Computed values

Formula & Symmetry & Functional & Remark & Result \\
\hline
In7Si & R-3m & GGA-PBEsol & - & net magnetic moment per formula unit 0.00 μB \\
SnCoPF & P4/mmm & GGA-PBEsol & another spin order may be lower & magnetic moment per formula unit 1.98 μB \\
Ni5Rh4Cu & C2/m & r²SCAN & - & net moment 7.68 μB per formula unit \\
La4PtSi2 & I-42d & r²SCAN & - & magnetic moment 0.00 μB/formula unit \\
NaLa3Te4 & I4/mmm & r²SCAN & - & total spin moment 0.00 μB/formula unit \\
Cs3Ca3H2Cl7 & P4/mmm & r²SCAN+rVV10 & - & net moment 0.00 μB/formula unit \\
Fe7CrMo12O48 & P1 & r²SCAN+U & the magnetic order is undecided & total spin moment 2.00 μB per formula unit \\
Li4CdGe2TeSe6 & Cc & r²SCAN & - & total magnetic moment per formula unit 0.00 μB \\
AsP7 & P1 & HSE & - & net moment 0.00 μB per formula unit \\
Na5Bi2Ti4Nb3O7F28 & P1 & r²SCANh & - & magnetic moment 0.00 μB per formula unit \\
V2Mo2O11 & R-3m & r²SCAN & - & magnetic moment 0.00 μB per formula unit \\
dicobalt boride & I4/mmm & r²SCAN+rVV10 & another spin order may be lower & total spin moment 2.08 μB per formula unit \\
RuRhAl5Si & P-6m2 & r²SCAN & - & total spin moment per formula unit 0.00 μB \\
CuAs2P2Br & P-1 & r²SCAN & - & net moment 0.00 μB/formula unit \\
UPtAl & P-62m & r²SCAN & - & magnetic moment 0.00 μB per formula unit \\
Ca4Fe6MoO16 & Fmm2 & r²SCAN & - & total spin moment per formula unit 0.00 μB \\